Calculated properties

K2AlTlTe4 in I-42m; HSE06; lowest zone-center optical phonon frequency (negative if imaginary) 45.51 cm^-1